First-principles data

| crystal | symmetry | system | theory | remark | result |
|---|---|---|---|---|---|
| ilmenite-type CoMnO$_3$ | - | - | r²SCAN+U | - | energy above hull (E$_{hull}$) 0.0 meV atom⁻¹; theoretical density 5.55 g/cc |
| Pa$_2$NiSi$_3$ | Pmm2, #25 | - | r²SCAN | - | main component V$_{zz}$ of the EFG tensor at Ni -1.49 ×10²¹ V/m²; Ni quadrupolar asymmetry parameter η$_Q$ 0.16; unsigned quadrupole coupling constant (QCC) of Ni 5.82 MHz; frequency of the uppermost Ni NQR line 2.92 MHz |
| Na$_2$SiSe$_3$ | Cmc2$_1$, #36 | biaxial ε$_∥$ = +0.5%, (001) plane | r²SCAN | doubtful | CBM effective mass 0.34 m₀ |
| Ba$_3$Al$_2$MoO$_9$ | P$\bar{3}$m1, #164 | - | PBEsol | - | incompressibility 155 GPa |
| Y$_4$Ag$_3$Zn | Pmm2, #25 | - | r²SCAN | - | Fermi-level DOS projected onto Y 4d orbitals (per eV per Y atom) 1.28; Fermi-level DOS projected onto Ag 4d orbitals (per eV per Ag atom) 0.045; Fermi-level DOS projected onto Zn 3d orbitals (per eV per Zn atom) 0.011 |
| Ti$_3$MoPd | Cmcm, #63 | - | r²SCAN | - | bare Drude plasma energy 3.22 eV; smallest principal value of unscreened ħω_p 2.04 eV; energy of the lowest plasmon mode 10.10 eV; −ε′/ε″ (633 nm) 0.09; solar absorptivity of the opaque material 36 %; luminous transmittance T$_{lum}$ for a 10 nm thin film 14 % |
| Lu2Ni9Al | Cmmm | - | r²SCAN | - | incompressibility 165 GPa |
| TiPtZn | Cmcm, #63 | - | r²SCAN | - | bare Drude plasma energy 3.32 eV; smallest principal value of unscreened ħω_p 3.18 eV; energy of the lowest plasmon mode 13.40 eV; solar absorptivity of the opaque material 44 %; luminous transmittance T$_{lum}$ for a 10 nm thin film 23 %; width of the photon-energy range with hyperbolic dispersion 0.00 eV |
| BaAg9In2 | R-3m | - | r²SCAN | - | mean Ba Bader volume 25.3 Å^3; mean Ag Bader volume 19.9 Å^3; mean In Bader volume 24.4 Å^3 |
| La$_3$MgAl$_2$ | P$\bar{3}$m1, #164 | - | r²SCAN | - | volume per atom 28.8 Å³/atom |
| Sr$_6$Co$_2$RuO$_{12}$ | C2/m, #12 | - | HSE06 | - | theoretical bandgap E$_g$ for a single spin orientation 2.53 eV |
| RbNaCoMnSe$_3$ | C2/m, #12 | - | r²SCAN | - | theoretical density 3.91 g/cc; formation energy ΔE$_{cp}$ relative to the most competing phases 62 meV atom⁻¹; cohesive energy E$_c$ 3.42 eV/atom |
| Ge3AsP2 | C2/m | - | r²SCAN+rVV10 | - | shear elastic modulus 26.2 GPa; tensile modulus 62.5 GPa; Poisson's ratio ν 0.19; theoretical density 4.41 g/cc; bulk modulus B 21.4 GPa; universal elastic anisotropy (A$_U$) 4.8 |
| GaMo$_4$Te$_4$S$_4$ | F$\bar{4}$3m, #216 | - | r²SCAN | - | energy above hull (E$_{hull}$) 0.0 meV atom⁻¹; cohesive energy E$_c$ 4.21 eV/atom; theoretical density 5.99 g/cc; formation energy with SOC -0.643 eV/atom |
| ZrTaAlC | P$\bar{6}$m2, #187 | - | r²SCAN | - | formation energy per atom -0.70 eV/atom |
| ordered Ga$_{0.5}$Al$_{0.5}$BO$_3$ | P2/c, #13 | F$_\text{O}$ center | the study of a defect (r²SCAN, against HSE06's band edges, with one trapped carrier's self-interaction removed) | - | defect formation enthalpy at mid-gap E$_F$ under the growth conditions most favourable to the defect 1.52 eV |